Within HSE06, monoclinic tin phosphide SnP₄ (space group P2₁/c, No. 14) is found to have a calculated band gap with SOC of 0.00 eV.
An In(Ge) center in cubic niobium rhodium germanide NbRhGe (space group F4̄3m, No. 216) was studied in r²SCAN with HSE06 band edges, where its (0/-1) CTL above the VBM equals 0.01 eV and its (0/-1) CTL below the CBM equals 1.34 eV.
Within r²SCAN, cubic Ta-Fe-Ir-Ga compound TaFeIrGa (space group F4̄3m, No. 216) is found to have a net magnetic moment μ of 0.0 μB/atom.
P-type conduction in chalcopyrite cadmium tin arsenide was studied in HSE06 with spin–orbit coupling, where its S (900 K, doping 1e+18 cm⁻³) equals -78 μV/K, its S (900 K, doping 1e+19 cm⁻³) equals 299 μV/K, its S (900 K, doping 1e+20 cm⁻³) equals 231 μV/K and its S (900 K, doping 1e+21 cm⁻³) equals 104 μV/K.
orthorhombic yttrium nickel antimonide Y₁₀NiSb₅ (space group Pmc2₁, No. 26) was studied in r²SCAN+rVV10, where its E_form equals -1.0 eV per atom.
orthorhombic KBa₂SrPOTe (space group Imm2, No. 44) was studied in r²SCAN+rVV10, from the elastic constants, where its polycrystalline P-wave velocity V_P equals 3.74 km s⁻¹, its polycrystalline transverse sound velocity equals 2.06 km s⁻¹ and its Debye temperature (T_D) derived from the elastic tensor equals 213 K.
monoclinic V-Mo compound V₇Mo₂ (space group C2/m, No. 12) was studied in r²SCAN, where its average volume per atom equals 14 Å^3/atom.
monoclinic rubidium sodium holmium bromide RbNa₂HoBr₆ (space group C2, No. 5) was studied in r²SCAN+rVV10, where its bulk modulus K equals 12 GPa.
Within TM, tetragonal gold gallium telluride AuGa₅Te₈ (space group P4̄2m, No. 111) is found to have a calculated energy gap of 0.4 eV.
Within r²SCAN, Sc4Sn2N (space group I4/mmm) is found to have a bulk modulus K of 89 GPa.
tetragonal Ho-Co-In compound Ho₂CoIn₈ (space group P4/mmm, No. 123) was studied in r²SCAN, where its ω_max equals 201 cm⁻¹, its ⟨ω_ph⟩ equals 109 cm⁻¹, its T_D derived from the average phonon frequency equals 209 K, its maximum phonon gap width Δω_max equals 0 cm⁻¹, its E_ZPE equals 20.2 meV/atom and its specific heat capacity at constant volume c_V (T = 298 K) equals 0.205 J/(g K).
Within r²SCAN, hexagonal calcium gold phosphide CaAuP (space group P6₃/mmc, No. 194) is found to have an elastic shear modulus of 39.3 GPa, an E of 101 GPa, a Poisson's ratio of 0.28, a mass density of 7.13 g/cm^3, a bulk modulus under hydrostatic loading of 71.9 GPa and a universal anisotropy index (5G_V/G_R + K_V/K_R − 6) of 0.57.
Within r²SCAN+SOC, a neutral V(Sn) center (site 1 of 3) in trigonal Ni-Au-Cu-Sn compound Ni₂Au₃CuSn₆ (space group P3̄m1, No. 164) (36-atom cell, from the pure elements) is found to have an energy of formation of 1.4 eV.
Within r²SCAN with HSE06 band edges, interstitial H in Sc2Se3 (space group Fddd) (in the growth that favours it most) is found to have a formation energy ΔE_f with the Fermi level at the center of the bandgap of 1.42 eV.
Within PBEsol, tetragonal Cr-Pt-In compound CrPt₂In (space group P4/mmm, No. 123) (+2.4% biaxial strain in the (001) plane) (remark: doubtful) is found to have an E(ε) − E(0) of 10.83 meV/atom.
C20H18Cr (space group P21/c) was studied in r²SCAN+rVV10, where its average volume per atom equals 10 Å^3/atom.
orthorhombic calcium gallium aluminum selenide CaGaAlSe₄ (space group Cmcm, No. 63) was studied in PET-OMat-S (machine-learned potential), where its E_form equals -1.0 eV per atom.
tetragonal rubidium sodium zinc fluoride RbNaZn₂F₆ (space group P4/mmm, No. 123) was studied in r²SCAN, where its in-plane (ab) hole effective mass equals 1.7 m₀ and its c-axis hole effective mass equals 0.92 m₀.
Within rVV10, triclinic C₁₈H₁₂Br₄ (space group P1̄, No. 2) (at 4 GPa) is found to have an average volume per atom of 10 Å^3/atom.
Within PBEsol, a Si(B) center in a sheet of BSe (boron monoselenide) (1 in 32) is found to have a total spin moment m_s of the cell of 1 μB and a highest spin magnetic moment among all atomic sites of 0.043 μB.
Within r²SCAN, NiRh5Ga6 (space group C2/m) is found to have an E_form of -0.6 eV per atom.
monoclinic Ba-Ca-Ga compound BaCaGa (space group C2/m, No. 12) was studied in r²SCAN, where its principal EFG component V_zz at the Ba site equals -8.38 ×10²¹ V/m², its asymmetry parameter of the electric field gradient at Ba equals 0.62, its absolute value of the nuclear quadrupole coupling constant of barium equals 47.8 MHz, its highest Ba NQR frequency equals 25.4 MHz, its principal EFG component V_zz at the Ca site equals 1.35 ×10²¹ V/m² and its asymmetry parameter of the electric field gradient at Ca equals 0.24.
Within HSE06+BSE, tetragonal potassium strontium arsenide KSrAs (space group P4/nmm, No. 129) is found to have a median energy of optical transitions of 3.103 eV.
Li3RhH6 (space group C2/m) was studied in PET-OMat-S (machine-learned potential), where its Hill-averaged shear modulus G_H equals 23.82 GPa, its VRH Young's modulus equals 60.93 GPa, its Hill-averaged Poisson ratio equals 0.279, its v_L (polycrystal) equals 5.363 km s⁻¹, its polycrystalline transverse sound velocity equals 2.969 km s⁻¹ and its Debye temperature from elastic constants equals 492.9 K.